First-principles data

formula; symmetry; system; theory; remark; result
V2ReMoS8; Pmm2; neutral molybdenum on the vanadium site (site 1 of 2), supercell of 24 atoms; PBEsol+DMFT; doubtful: differences from other cells or methods may come from unequal k-meshes, smearings or other settings; "largest long-lived d-shell local moment in the paramagnetic state 0.085 μB; largest unscreened (instantaneous) d-shell local moment 1.776 μB"
CoAg5; P4/mmm; -; PBEsol+DMFT; -; "largest long-lived d-shell local moment in the paramagnetic state 1.879 μB; largest unscreened (instantaneous) d-shell local moment 1.967 μB"
Ti2PdN; R3m; -; PBEsol+DMFT; -; "largest long-lived d-shell local moment in the paramagnetic state 0.145 μB; largest unscreened (instantaneous) d-shell local moment 1.558 μB; QP mass enhancement 1.160"
NiPtTe10; C2/m; under biaxial strain of +1% in the (001) plane; PBEsol+DMFT; -; "largest long-lived d-shell local moment in the paramagnetic state 0.105 μB; largest unscreened (instantaneous) d-shell local moment 1.022 μB; QP mass enhancement 1.067"
MnGeS4; C2/m; two-dimensional (2D) nanosheet, 2-layer stack; PBEsol+DMFT; -; "largest long-lived d-shell local moment in the paramagnetic state 2.987 μB; largest unscreened (instantaneous) d-shell local moment 3.244 μB"
Ru3Rh2Co2; C2/m; -; PBEsol+DMFT; -; "largest long-lived d-shell local moment in the paramagnetic state 0.534 μB; largest unscreened (instantaneous) d-shell local moment 1.607 μB; QP mass enhancement 1.508"
stannite Cu2ZnSiTe4; -; ruthenium on the zinc site, 1 out of 5; PBEsol+DMFT; -; "largest long-lived d-shell local moment in the paramagnetic state 1.416 μB; largest unscreened (instantaneous) d-shell local moment 1.891 μB"
SrMnP; P4/nmm; at 4.5 GPa; PBEsol+DMFT; -; "largest long-lived d-shell local moment in the paramagnetic state 1.480 μB; largest unscreened (instantaneous) d-shell local moment 2.337 μB; QP mass enhancement 2.955"
WMo3S4Se2Te2; P3m1; P3m1 order with 4% unlike pairs; PBEsol+DMFT; -; "largest long-lived d-shell local moment in the paramagnetic state 0.087 μB; largest unscreened (instantaneous) d-shell local moment 1.760 μB; QP mass enhancement 1.030"
La2MnIr4As3; P-4m2; -; PBEsol+DMFT; not the ground state; "largest long-lived d-shell local moment in the paramagnetic state 3.050 μB; largest unscreened (instantaneous) d-shell local moment 3.320 μB"
TiFe7; Im-3m; neutral iron vacancy defect (next to 8 Fe), supercell of 32 atoms; PBEsol+DMFT; -; "largest long-lived d-shell local moment in the paramagnetic state 2.021 μB; largest unscreened (instantaneous) d-shell local moment 2.463 μB"
MnCoFe2; P4/mmm; -; PBEsol+DMFT; -; "largest long-lived d-shell local moment in the paramagnetic state 1.765 μB; largest unscreened (instantaneous) d-shell local moment 2.532 μB"